Computed values

At the PBEsol level, Ag2CuPTe4 in I-4, no. 82 shows a unit cell volume of 444.4 Å³, a number of formula units Z of 2 and a volume per atom of 27.78 Å³.
According to PET-OMAD-S (machine-learned potential), RuCuNb2 in P4/mmm, no. 123 has a unit cell volume of 60.52 Å³ and a number of formula units Z of 1.
At the PET-OMat-S (machine-learned potential) level, Ba2AuSe in Pmmn shows a volume of the conventional unit cell of 303.9 Å³, a number of atoms in the cell of 8 and a volume per atom of 37.99 Å³.
According to r2SCAN+rVV10, CsIn2Sn2Cl7 in Imm2, no. 44 has a unit cell volume of 788.4 Å³ and a number of formula units Z of 2.
According to PBE, Mn6Cu2CO in P4/mmm has a unit-cell volume (Z = 1) of 120.9 Å³.
According to PET-OMat-S (machine-learned potential), ScAl3N4 in P-43m, no. 215 has a unit cell volume (8 atoms) of 92.95 Å³ and a volume per atom of 11.62 Å³.
At the PET-OMAD-S (machine-learned potential) level, Ti3W3Al2C4 in P3m1, no. 156 shows a conventional cell volume of 144.2 Å³, a number of formula units Z of 1 and a volume per atom of 12.01 Å³.
At the Stillinger-Weber (force field) level, HgZnS2 in Cm, no. 8 shows a cell volume V of 357.3 Å³ and a number of formula units Z of 4.
According to SOGGA, Cd2SrAs2 in P-3m1, no. 164 has a cell volume (5 atoms) of 123.9 Å³.
According to PBEsol, Cu2Sn2P3Sb in C2, no. 5 has a cell volume of 359.8 Å³ and a number of atoms in the cell of 16.
According to r2SCAN, Na2HoMoO4(AsO4) in Ibca has a volume of the conventional unit cell of 1554 Å³ and a number of atoms in the cell of 104.
At the r2SCAN+D3(BJ) level, C14H18Cu2Cl4N2 in C2/m shows a volume of the unit cell (Z = 2) of 854.5 Å³.
According to r2SCAN, BeZnSeTe in Pmm2 has a unit cell volume of 90.68 Å³ and a number of formula units Z of 1.
According to r2SCAN, RbAl6Si2F27 in P63/mmc, no. 194 has a volume of the conventional unit cell (72 atoms) of 1079 Å³ and a volume per atom of 14.99 Å³.
According to r2SCAN+rVV10, Pt2SSe2Te in P3m1 has a unit-cell volume (6 atoms) of 134.2 Å³.
At the MACE-MPA-0 (machine-learned potential) level, Al4SbSe3 in I4/mmm, no. 139 shows a conventional cell volume (16 atoms) of 336.3 Å³.
According to PBEsol, La4O4TeS in Cmmm has a unit cell volume (20 atoms) of 409.3 Å³.
At the r2SCAN+rVV10 level, KNaLu2Te4 in R-3m, no. 166 shows a volume of the conventional unit cell (hexagonal axes) of 764.2 Å³, a number of atoms in the cell of 24 and a volume per atom of 31.84 Å³.
According to r2SCAN, hexagonal ZnSe has a volume of the conventional unit cell of 90.54 Å³ and a number of atoms in the cell of 4.
According to r2SCAN+U, LiNbO3-type MnTiO3 has a cell volume V (hexagonal axes) of 323.4 Å³ and a number of formula units Z of 6.
According to PET-MAD-S 1.6 (machine-learned potential), ilmenite-type SnTiO3 in R-3 has a unit-cell volume (hexagonal axes, Z = 6) of 475.0 Å³.
According to MACE-MPA-0 (machine-learned potential), Cu2SiSe4 in I-42m, no. 121 has a cell volume of 319.6 Å³ and a number of atoms in the cell of 14.
At the SevenNet-l3i5 (machine-learned potential) level, Ag in Fm-3m shows a unit cell volume (4 atoms) of 72.27 Å³.
According to r2SCAN, CuAl3Sb2Te2 in P-4m2, no. 115 has a unit cell volume (Z = 2) of 454.7 Å³ and a volume per atom of 28.42 Å³.
At the r2SCAN+rVV10 level, Zn9Be2Mn2As2Te10 in P3m1 shows a volume of the conventional unit cell (Z = 1) of 639.8 Å³.
According to r2SCAN, Li6CrH8 in Fm-3m has a volume of the conventional unit cell (60 atoms) of 529.8 Å³.
According to LAK, Rb2HgF4 in I4/mmm, no. 139 has a unit cell volume (Z = 2) of 291.2 Å³.
According to PET-OMAD-S (machine-learned potential), Ta5WN6 in Cm has a unit cell volume (Z = 2) of 267.1 Å³.
At the SCAN+rVV10 level, SrMnSb2 in P4/nmm, no. 129 shows a cell volume V (Z = 2) of 220.7 Å³ and a volume per atom of 27.59 Å³.
At the MACE-MPA-0 (machine-learned potential) level, rhombohedral KNbO3 in R3m shows a unit cell volume (hexagonal axes, Z = 3) of 205.9 Å³.
According to r2SCAN, TbB12 in Fm-3m, no. 225 has a unit cell volume (Z = 4) of 421.2 Å³.
At the PBEsol level, MgCr5Te8 in F-43m shows a cell volume (Z = 4) of 1463 Å³ and a volume per atom of 26.12 Å³.